First-principles data

When interstitial hydrogen in SnTiO4 in Cm is calculated with DD-RSH-CAM (remark: further charges may be stable), the (+/0) level relative to the valence band maximum is 3.43 eV.